DFT results

[DFT-r2SCAN] CaRh3Sn2 (P6mm): density of states at the Fermi energy = 0.45 per eV per atom
[DFT (LDA)] In3NAsSb (Cm) (remark: doubtful: it includes the strain energy of another functional's geometry): formation energy per atom = -0.08 eV atom⁻¹
[PBEsol+SOC] B1 strontium oxide, Ce substituting for Sr, sublattice concentration 1/16 (remark: doubtful: the moment doesn't fit the electron count, so bands are partly filled on this k-mesh): total spin magnetic moment of the cell = 1.724 Bohr magnetons, maximum atom-resolved spin moment = 0.887 Bohr magnetons, maximum absolute m_orb over all atomic sites = 0.535 Bohr magnetons
[r2SCAN+U] cesium potassium neptunium fluoride (Cs₃K₂NpF₉) (P-3m1, no. 164): mean atoms-in-molecules (AIM) charge on Cs = 0.91 e, mean atoms-in-molecules (AIM) charge on K = 0.88 e, mean atoms-in-molecules (AIM) charge on Np = 2.76 e, mean atoms-in-molecules (AIM) charge on F = -0.81 e
[DFT-HSE06] NiGeTaO6 (P42nm): theoretical smallest direct gap = 1.74 eV, theoretical E_gap with SO coupling = 1.69 eV
[HSE06 with spin–orbit coupling] Mg₀.₉₃₇₅Hg₀.₀₆₂₅Te/Al₀.₁₈₇₅In₀.₈₁₂₅Sb interface on CdS₀.₁₈₇₅Te₀.₈₁₂₅(110): valence-band offset (Mg0.9375Hg0.0625Te minus Al0.1875In0.8125Sb) = -1.350 eV, theoretical bandgap of Mg0.9375Hg0.0625Te = 2.752 eV, theoretical bandgap of Al0.1875In0.8125Sb = 0.454 eV
[DFT-r2SCAN] calcium silver germanide (Ca₃Ag₇Ge₄) (Imm2, no. 44): maximum ρλ over the transport axes = 47.2 ×10⁻¹⁶ Ω m²
[BLYP] pyrope (Al₂Mg₃Si₃O₁₂): length of lattice vector a = 11.644 Å; vs lab value: a = 11.454 Å (pyrope (garnet), 296 K, X-ray diffraction)